Calculated properties

Compound & Symmetry & Method & Result & experiment \\
\hline
Nb1 Rh1 Ru1 Sn1 & I-4m2, No. 119 & r2SCAN & distance to the convex hull 41 meV atom⁻¹; crystal binding energy relative to isolated atoms 5.77 eV atom⁻¹; N(EF) 0.36 per eV per atom; unrenormalised electronic heat capacity coefficient 3.40 mJ/(mol K²); theoretical density 10.73 g cm⁻³; formation enthalpy with spin-orbit coupling -0.412 eV atom⁻¹ & - \\
O1 P1 Sb1 Sc3 & P2₁/m, No. 11 & r2SCAN & distance to the convex hull 94 meV atom⁻¹; crystal binding energy relative to isolated atoms 5.42 eV atom⁻¹; N(EF) 0.39 per eV per atom; unrenormalised electronic heat capacity coefficient 5.46 mJ/(mol K²); theoretical density 4.06 g cm⁻³; formation enthalpy with spin-orbit coupling -1.948 eV atom⁻¹ & - \\
Sc2VCo2 & C2/c & r2SCAN & distance to the convex hull 116 meV atom⁻¹; crystal binding energy relative to isolated atoms 4.56 eV atom⁻¹; N(EF) 0.83 per eV per atom; unrenormalised electronic heat capacity coefficient 9.75 mJ/(mol K²); theoretical density 5.40 g cm⁻³ & - \\
Ag8 Ga3 & C2/m, No. 12 & r2SCAN & distance to the convex hull 31 meV atom⁻¹; crystal binding energy relative to isolated atoms 2.84 eV atom⁻¹; N(EF) 0.26 per eV per atom; unrenormalised electronic heat capacity coefficient 6.7 mJ/(mol K²); theoretical density 9.59 g cm⁻³ & - \\
Se2 Te2 Y3 & C2/m, No. 12 & r2SCAN+rVV10 & distance to the convex hull 6 meV atom⁻¹; crystal binding energy relative to isolated atoms 5.28 eV atom⁻¹; N(EF) 0.28 per eV per atom; unrenormalised electronic heat capacity coefficient 4.55 mJ/(mol K²); theoretical density 5.51 g cm⁻³; formation enthalpy with spin-orbit coupling -1.924 eV atom⁻¹ & - \\
Hf2 Nb1 Rh1 & P4/mmm, No. 123 & r2SCAN & distance to the convex hull 32 meV atom⁻¹; crystal binding energy relative to isolated atoms 6.61 eV atom⁻¹; N(EF) 0.87 per eV per atom; unrenormalised electronic heat capacity coefficient 8.16 mJ/(mol K²); theoretical density 12.43 g cm⁻³; formation enthalpy with spin-orbit coupling -0.465 eV atom⁻¹ & - \\
Mo1 Pt1 Rh1 & I4mm, No. 107 & r2SCAN & distance to the convex hull 44 meV atom⁻¹; crystal binding energy relative to isolated atoms 5.86 eV atom⁻¹; N(EF) 0.71 per eV per atom; unrenormalised electronic heat capacity coefficient 5.04 mJ/(mol K²); theoretical density 14.8 g cm⁻³; formation enthalpy with spin-orbit coupling -0.272 eV atom⁻¹ & - \\
disilver selenide (Ag2Se) & Fm-3m, No. 225 & r2SCAN & distance to the convex hull 39 meV atom⁻¹; crystal binding energy relative to isolated atoms 2.85 eV atom⁻¹; N(EF) 0.019 per eV per atom; unrenormalised electronic heat capacity coefficient 0.12 mJ/(mol K²); theoretical density 7.50 g cm⁻³ & Ag2Se (P212121): cohesive energy 2.91 eV per atom (heats of formation), density 8 g/cm³ \\
Ag4 Br3 Cl2 & C2/c, No. 15 & r2SCAN+rVV10 & distance to the convex hull 22 meV atom⁻¹; crystal binding energy relative to isolated atoms 2.68 eV atom⁻¹; N(EF) 0.78 per eV per atom; unrenormalised electronic heat capacity coefficient 16.56 mJ/(mol K²); theoretical density 5.75 g cm⁻³ & - \\
Ce3 Li1 Na4 S8 & R-3m, No. 166 & r2SCAN & distance to the convex hull 20 meV atom⁻¹; crystal binding energy relative to isolated atoms 4.44 eV atom⁻¹; N(EF) 0.86 per eV per atom; unrenormalised electronic heat capacity coefficient 32.5 mJ/(mol K²); theoretical density 3.47 g cm⁻³ & - \\
cubic Laves phase SrPd2 & Fd-3m & r2SCAN & distance to the convex hull 0.0 meV atom⁻¹; crystal binding energy relative to isolated atoms 3.99 eV atom⁻¹; N(EF) 0.32 per eV per atom; unrenormalised electronic heat capacity coefficient 2.28 mJ/(mol K²); theoretical density 8.23 g cm⁻³ & density 8.474 g/cm³ (Cu2Mg type (C15)) \\
Al3 Ni1 Sc3 Si2 & P-62m, No. 189 & r2SCAN & distance to the convex hull 0.0 meV atom⁻¹; crystal binding energy relative to isolated atoms 4.86 eV atom⁻¹; N(EF) 0.40 per eV per atom; unrenormalised electronic heat capacity coefficient 8.55 mJ/(mol K²); theoretical density 3.71 g cm⁻³ & - \\